Calculated properties

We ran r2SCAN+U on Cs2RbCrOF5 (No. 42) and found that its VB effective density of states at 300 K is 4.6e+20 cm⁻³, its VB1–VB2 splitting in the spin channel of the VBM is 1.30 eV and its absolute VBM↑–VBM↓ separation is 1.83 eV.

When Rb2UCl4F2 (No. 12) is calculated with r2SCAN+U, the VB effective density of states at 300 K is 3.5e+20 cm⁻³, the VB1–VB2 splitting in the spin channel of the VBM is 0.18 eV and the absolute VBM↑–VBM↓ separation is 1.76 eV.

When GdMnTeO6 (No. 15) is calculated with r2SCAN+U, the VB effective density of states at 300 K is 6.6e+19 cm⁻³, the VB1–VB2 splitting in the spin channel of the VBM is 0.05 eV and the absolute VBM↑–VBM↓ separation is 1.62 eV.

We ran r2SCAN+U on SrLaCoFeO6 (No. 8) and found that its VB effective density of states at 300 K is 5.8e+19 cm⁻³, its VB1–VB2 splitting in the spin channel of the VBM is 0.00 eV and its absolute VBM↑–VBM↓ separation is 0.56 eV.

We ran r2SCAN+U on BaTi10O20 (No. 2) and found that its VB effective density of states at 300 K is 4.5e+20 cm⁻³, its VB1–VB2 splitting in the spin channel of the VBM is 0.03 eV and its absolute VBM↑–VBM↓ separation is 2.76 eV.

We ran r2SCAN+U on CoCrPaO6 (No. 2) and found that its VB effective density of states at 300 K is 2.3e+20 cm⁻³, its VB1–VB2 splitting in the spin channel of the VBM is 0.02 eV and its absolute VBM↑–VBM↓ separation is 0.16 eV.

We ran r2SCAN+rVV10 on CeGdH2Br4 (No. 187) and found that its VB effective density of states at 300 K is 8.4e+20 cm⁻³, its VB1–VB2 splitting in the spin channel of the VBM is 2.14 eV and its absolute VBM↑–VBM↓ separation is 1.82 eV.

We ran r2SCAN on NpTa4O12 (No. 139) and found that its VB effective density of states at 300 K is 2.2e+21 cm⁻³, its VB1–VB2 splitting in the spin channel of the VBM is 0.00 eV and its absolute VBM↑–VBM↓ separation is 0.67 eV.

When BaPu(AsO4)2 (No. 12) is calculated with r2SCAN, the VB effective density of states at 300 K is 2e+20 cm⁻³, the VB1–VB2 splitting in the spin channel of the VBM is 0.23 eV and the absolute VBM↑–VBM↓ separation is 1.02 eV.

When Fr2NaNpCl6 (No. 225) is calculated with r2SCAN+rVV10, the VB effective density of states at 300 K is 1.6e+21 cm⁻³, the VB1–VB2 splitting in the spin channel of the VBM is 0.00 eV and the absolute VBM↑–VBM↓ separation is 2.89 eV.

We ran r2SCAN+U on ZnMnO3 (No. 62) and found that its VB effective density of states at 300 K is 1.6e+20 cm⁻³, its VB1–VB2 splitting in the spin channel of the VBM is 0.00 eV and its absolute VBM↑–VBM↓ separation is 0.31 eV.

When CaEu2(BO3)2 (C2/m) is calculated with r2SCAN, the VB effective density of states at 300 K is 1.3e+21 cm⁻³ and the VB1–VB2 splitting in the spin channel of the VBM is 0.00 eV.

We ran r2SCAN+U on CoSb3(PO4)6 (No. 1) and found that its VB effective density of states at 300 K is 5.1e+20 cm⁻³, its VB1–VB2 splitting in the spin channel of the VBM is 0.05 eV and its absolute VBM↑–VBM↓ separation is 0.10 eV.

When PaF4 (P-421c) is calculated with r2SCAN, the VB effective density of states at 300 K is 1.2e+20 cm⁻³ and the VB1–VB2 splitting in the spin channel of the VBM is 0.25 eV.

When Cs2Cr(NO3)5 (No. 154) is calculated with r2SCAN+U, the VB effective density of states at 300 K is 1.8e+21 cm⁻³, the VB1–VB2 splitting in the spin channel of the VBM is 0.00 eV and the absolute VBM↑–VBM↓ separation is 0.02 eV.

When Mn3CrP6Te2O24 (No. 1) is calculated with r2SCAN+U, the VB effective density of states at 300 K is 4.9e+20 cm⁻³, the VB1–VB2 splitting in the spin channel of the VBM is 0.66 eV and the absolute VBM↑–VBM↓ separation is 0.28 eV.

When Fe4O5F3 (P1) is calculated with r2SCAN+U, the VB effective density of states at 300 K is 4.7e+20 cm⁻³, the VB1–VB2 splitting in the spin channel of the VBM is 0.24 eV and the absolute VBM↑–VBM↓ separation is 0.13 eV.